DFT results

BaPtO3 (P6322) | r2SCAN+D3(BJ) | hole effective mass (harmonic mean over directions) 2.003 m₀
Sr2PCl (R-3m) | GLLB-SC | hole effective mass (harmonic mean over directions) 0.996 m₀
La5NaS8 (I-4) | SCAN (remark: doubtful) | hole effective mass (harmonic mean over directions) 0.701 m₀
BaPbMo2O8 (I-4) | vdW-DF-C09 | hole effective mass (harmonic mean over directions) 2.815 m₀ | ΔH_mix relative to PbMoO4 (I41/a) and BaMoO4 (I41/a) 5.399 meV per atom
Ag2ZnSiSe2S2 (C2) | LDA | hole effective mass (harmonic mean over directions) 0.805 m₀ | ΔH_mix relative to Ag2ZnSiSe4 (I-4) and Ag2ZnSiS4 (I-4) 5.429 meV per atom
Cs3TeO3F3 (R3) | r2SCAN (remark: doubtful) | hole effective mass (harmonic mean over directions) 7.480 m₀
BaPb2Te3 (P-3m1), -0.5% isotropic strain within the (0001) plane | GLLB-SC | hole effective mass (harmonic mean over directions) 0.343 m₀
AlGaSnI6 (R3) | PBEsol+D3(BJ) | hole effective mass (harmonic mean over directions) 1.292 m₀ | Voigt–Reuss–Hill shear modulus 9.35 GPa | VRH Young's modulus 24.50 GPa | elastic stiffness c11 40.07 GPa | elastic stiffness c12 13.48 GPa | elastic stiffness c13 14.19 GPa
Pb7S2Se2Te3 (P-1) | r2SCAN+rVV10 | hole effective mass (harmonic mean over directions) 0.123 m₀
LaFCl2 (R3m), uniaxial strain ε = +0.5% along [1-100] | PBEsol+D3 (remark: doubtful: it relaxed to a cell whose proportions differ from the given one's by over 8%) | hole effective mass (harmonic mean over directions) 0.926 m₀ | energy relative to the unstrained structure 0.168 meV per atom | uniaxial stress (tension positive) 0.405 GPa
CaAg2SiSe2S2 (C2) | HISS | hole effective mass (harmonic mean over directions) 0.363 m₀ | Voigt–Reuss–Hill shear modulus 11.95 GPa | VRH Young's modulus 32.49 GPa | highest zone-center phonon frequency of the computed cell 535.7 1/cm | ΔH_mix relative to CaAg2SiSe4 (I222) and CaAg2SiS4 (I222) 4.890 meV per atom | Poisson's ratio νH in the Hill approximation 0.359
Mg2ZnC3N6 (C2/m) | LDA | hole effective mass (harmonic mean over directions) 0.989 m₀
Xe (Fm-3m), at 4 GPa | r2SCAN+D3(BJ) | hole effective mass (harmonic mean over directions) 0.817 m₀ | Voigt–Reuss–Hill shear modulus 10.37 GPa | VRH Young's modulus 27.11 GPa | elastic stiffness c11 31.09 GPa | elastic stiffness c12 19.67 GPa
RbKCu4Cl4I2 (Pm), +3% isotropic strain within the (100) plane | PBEsol (remark: doubtful) | hole effective mass (harmonic mean over directions) 5.392 m₀
macedonite (PbTiO3), [110], [001] shear strain component = +1.5% | TASK | hole effective mass (harmonic mean over directions) 0.627 m₀
RbBrF2 (R-3m) | r2SCAN+D3(BJ) | hole effective mass (harmonic mean over directions) 2.764 m₀
Ba2MoWO8 (I-4) | HSE06 (remark: doubtful) | hole effective mass (harmonic mean over directions) 3.253 m₀
CaB2HfO6 (R-3c) | r2SCAN+D3(BJ) | hole effective mass (harmonic mean over directions) 2.106 m₀
LuZrTaO6 (P42nm) | EV93 | hole effective mass (harmonic mean over directions) 2.980 m₀
Be2Mg3Se2Te3 (R3m), +2% isotropic strain within the (0001) plane | PBEsol | hole effective mass (harmonic mean over directions) 0.452 m₀ | energy relative to the unstrained structure 5.100 meV per atom | avg. in-plane stress (+ = tension) 1.556 GPa
Hf2TiSeS5 (Cm) | r2SCAN+D3(BJ) | hole effective mass (harmonic mean over directions) 0.323 m₀ | highest zone-center phonon frequency of the computed cell 345.3 1/cm
Li2MgCl4 (Cmmm) | TM | hole effective mass (harmonic mean over directions) 1.353 m₀
Rb2CsKAg4S4 (C2/m) | PBEsol | hole effective mass (harmonic mean over directions) 0.145 m₀ | Voigt–Reuss–Hill shear modulus 19.16 GPa | VRH Young's modulus 48.97 GPa | Poisson's ratio νH in the Hill approximation 0.278 | aggregate compressional wave velocity VP 3.620 km s⁻¹
Cd2ZnS2Se (P3m1), at 6 GPa | PBEsol | hole effective mass (harmonic mean over directions) 0.275 m₀
Mg4Sn3GeP8 (P1) | r2SCAN | hole effective mass (harmonic mean over directions) 0.399 m₀
Ag2SnGeBr6 (R3) | LDA (remark: doubtful) | hole effective mass (harmonic mean over directions) 1.434 m₀
α-B2O3 (P3121), -1.5% uniaxial strain along [0001] | LDA (remark: doubtful) | hole effective mass (harmonic mean over directions) 3.652 m₀
C8H6N2O2S4 (P-1), at 3 GPa | rVV10 | hole effective mass (harmonic mean over directions) 0.481 m₀
C3IN (P21/m) | SCAN+rVV10 (remark: doubtful) | hole effective mass (harmonic mean over directions) 1.860 m₀
RbHSe (P21/m) | PBEsol | hole effective mass (harmonic mean over directions) 0.794 m₀ | Voigt–Reuss–Hill shear modulus 3.54 GPa | VRH Young's modulus 9.65 GPa | Poisson's ratio νH in the Hill approximation 0.365 | aggregate compressional wave velocity VP 2.259 km s⁻¹
Ba2ZnO3 (Immm), uniaxial strain ε = +1% along [100] | r2SCAN (remark: doubtful) | hole effective mass (harmonic mean over directions) 1.617 m₀
KIn2F7 (Cmmm) | vdW-DF2 (remark: doubtful) | hole effective mass (harmonic mean over directions) 4.498 m₀